DFT results

crystal & space group & case & functional & result \\
\hline
ZrHfSn & P4/nmm & - & HSE & near-Fermi-level density of states (DOS, window half-width ≈ 0.2 eV) 0.607 states/eV per atom \\
Ti2NAs & R3m & - & SCAN+rVV10 & near-Fermi-level density of states (DOS, window half-width ≈ 0.2 eV) 0.195 states/eV per atom; average electron speed at the Fermi level 3.851 10⁵ m/s \\
Sb3Se4 & R-3m & -3.6% [11-20] uniaxial strain, lateral dimensions fixed & r²SCAN+D3(BJ) & near-Fermi-level density of states (DOS, window half-width ≈ 0.2 eV) 0.400 states/eV per atom; elastic strain energy 5.708 meV per atom; uniaxial stress (tension positive) -1.778 GPa \\
HfZr & P-6m2 & +3% biaxial strain parallel to (0001) & WC & near-Fermi-level density of states (DOS, window half-width ≈ 0.2 eV) 0.964 states/eV per atom; average electron speed at the Fermi level 3.110 10⁵ m/s \\